{"formula": "Hf3SnS8", "sg": "I-42m, #121", "xc": "PET-OMAD-S (machine-learned potential)", "conventional cell volume (Z = 2) [Å³]": 481.5}
{"formula": "CuAl2-type CrSb2", "sg": "I4/mcm", "xc": "MACE-MPA-0 (machine-learned potential)", "conventional cell volume (Z = 4) [Å³]": 251.4, "volume per atom [Å³]": 20.95}
{"formula": "Sc2TiBiO6", "sg": "R3, #146", "xc": "r²SCAN", "conventional cell volume (hexagonal axes) [Å³]": 376.7, "number of formula units Z": 3}
{"formula": "Hf3TlN", "sg": "Pm-3m", "xc": "r²SCAN", "conventional cell volume (Z = 1) [Å³]": 88.60}
{"formula": "Hg3S2Se", "sg": "I-4m2, #119", "xc": "SCAN", "conventional cell volume [Å³]": 322.2, "number of formula units Z": 2}
{"formula": "Nb3V2Cr", "sg": "P2/m, #10", "xc": "HSE06", "conventional cell volume [Å³]": 91.52, "number of atoms in the cell": 6}
{"formula": "Ta2PdS6", "sg": "C2/m, #12", "xc": "vdW-DF3-opt2", "conventional cell volume (Z = 2) [Å³]": 345.2}
{"formula": "LiSiAsO5", "sg": "P-1, #2", "xc": "r²SCAN", "conventional cell volume (Z = 2) [Å³]": 158.1}
{"formula": "RbMg4SbBi2", "sg": "P4/mmm", "xc": "r²SCAN", "conventional cell volume (Z = 1) [Å³]": 257.4}
{"formula": "GaAl3N2P2", "sg": "P3m1, #156", "xc": "r²SCAN", "conventional cell volume [Å³]": 122.6, "number of atoms in the cell": 8}
{"formula": "CsY(BH4)4", "sg": "I41/a, #88", "xc": "r²SCAN", "conventional cell volume [Å³]": 1069, "number of atoms in the cell": 88, "volume per atom [Å³]": 12.15}
{"formula": "Sc6Ni5Rh", "sg": "Cmmm, #65", "xc": "r²SCAN", "conventional cell volume (24 atoms) [Å³]": 378.5, "volume per atom [Å³]": 15.77}
{"formula": "LiBa3Re2O9", "sg": "P-3m1, #164", "xc": "r²SCAN", "conventional cell volume (Z = 1) [Å³]": 199.2}
{"formula": "SrSnAs", "sg": "P4/nmm, #129", "xc": "r²SCAN", "conventional cell volume [Å³]": 181.7, "number of formula units Z": 2, "volume per atom [Å³]": 30.28}
{"formula": "Ge4SiC3", "sg": "P3m1, #156", "xc": "OFR2", "conventional cell volume (Z = 1) [Å³]": 115.4}
{"formula": "La2ScGe2", "sg": "P4/mbm, #127", "xc": "PET-OMat-S (machine-learned potential)", "conventional cell volume (Z = 2) [Å³]": 263.4, "volume per atom [Å³]": 26.34}
{"formula": "Li2HPS4", "sg": "P1", "xc": "MACE-MPA-0 (machine-learned potential)", "conventional cell volume [Å³]": 155.1, "number of formula units Z": 1}
{"formula": "TiNbGe2", "sg": "Cmmm", "xc": "r²SCAN", "conventional cell volume (Z = 2) [Å³]": 131.2}
{"formula": "Ba2TiPtO6", "sg": "Fm-3m, #225", "xc": "r²SCAN", "conventional cell volume [Å³]": 515.4, "number of formula units Z": 4}
{"formula": "MoAlGe", "sg": "Fmm2, #42", "xc": "PET-MAD-S 1.6 (machine-learned potential)", "conventional cell volume (12 atoms) [Å³]": 178.7}
{"formula": "Cs2PbClI3Br2", "sg": "Fmm2", "xc": "PET-OMat-S (machine-learned potential)", "conventional cell volume [Å³]": 1590, "number of atoms in the cell": 36}
{"formula": "Ba2Sr2AsSbBr2", "sg": "P2/m", "xc": "PET-MAD-S 1.6 (machine-learned potential)", "conventional cell volume (8 atoms) [Å³]": 306.0}
{"formula": "Mn5VO8", "sg": "C2/m", "xc": "r2SCAN+U", "conventional cell volume [Å³]": 648.5, "number of atoms in the cell": 56, "volume per atom [Å³]": 11.58}
{"formula": "TaWMo4RuIr", "sg": "Pmm2, #25", "xc": "r²SCAN", "conventional cell volume [Å³]": 124.7, "number of atoms in the cell": 8}
{"formula": "SnMoSe4", "sg": "P-3m1, #164", "xc": "rev-vdW-DF2", "conventional cell volume [Å³]": 138.6, "number of atoms in the cell": 6}
{"formula": "KLiWO4", "sg": "Cc", "xc": "r²SCAN", "conventional cell volume [Å³]": 476.8, "number of formula units Z": 4}
{"formula": "VF3Cl", "sg": "Pm-3m, #221", "xc": "LAK", "conventional cell volume (Z = 1) [Å³]": 62.61}
{"formula": "Na2FePdO4", "sg": "P2/m, #10", "xc": "r2SCAN+U", "conventional cell volume (Z = 1) [Å³]": 87.84}
{"formula": "Mg2Zn2S3Se", "sg": "P3m1, #156", "xc": "PBEsol", "conventional cell volume [Å³]": 173.2, "number of formula units Z": 1, "volume per atom [Å³]": 21.65}
{"formula": "Tl4Au3Te4", "sg": "P2/m, #10", "xc": "r2SCAN+rVV10", "conventional cell volume [Å³]": 335.4, "number of atoms in the cell": 11, "volume per atom [Å³]": 30.49}
{"formula": "RhTi3", "sg": "Pm-3m, #221", "xc": "PET-OMat-S (machine-learned potential)", "conventional cell volume [Å³]": 63.90, "number of formula units Z": 1}
{"formula": "Pb5Se4Te", "sg": "Immm, #71", "xc": "PET-OMat-S (machine-learned potential)", "conventional cell volume [Å³]": 622.2, "number of formula units Z": 2}